Calculated properties

Zn3(AsO4)2 (space group P21/c) by r²SCAN → density-of-states mass of conduction electrons 0.36 m0, conduction band effective density of states N_c at 300 K 5.4e+18 per cm³, gap to the next-higher conduction band 2.28 eV, effective mass (holes) 2.4 m0, hole density-of-states effective mass 2.8 m0, N_V (300 K) 1.2e+20 per cm³
Y8AsTe4Se3 (space group R-3m, No. 166) by r2SCAN+rVV10 → spectral position of the reflectivity minimum 430 nm, reflectance R(λ_dip) 18 %
Cd(NO3)2·4H2O (space group Fdd2) by r2SCAN+rVV10 → average QTAIM charge of N 0.90 e, average QTAIM charge of H 0.64 e, average QTAIM charge of Cd 1.45 e, average QTAIM charge of O -0.83 e
AlB2-type zirconium boride (space group P6/mmm, No. 191) by LDA (VWN) → N(E) within ~0.4 eV of E_F 0.105 states/eV per atom
Rh-Cu compound Rh2Cu (space group P-3m1, No. 164) by r²SCAN → ε′(633 nm) -24, imaginary part of the dielectric function at 633 nm 24
RbLiMg3O4 (rubidium lithium magnesium oxide) (space group Cm, No. 8) by r²SCAN (remark: without LO-TO splitting) → highest Γ-point phonon frequency 631 cm⁻¹
ordered Ba3Sb1.5As0.5 (space group P21/c, No. 14) by r2SCAN+rVV10 → modulus of rigidity 8.9 GPa, Young's modulus E 23.9 GPa, Poisson's ratio 0.34, theoretical density 4.60 g/cm³, inverse volume compressibility 23.9 GPa, universal elastic anisotropy index 1.1
single-layer h-BN on a Mo(110) electrode by r2SCAN+rVV10 → W_ad (unrelaxed) 1.658 J/m^2, equilibrium interlayer distance d_eq 2.522 Å, work function Φ of the contact 4.720 eV, E_vac(with sheet) − E_vac(without sheet) -1.119 eV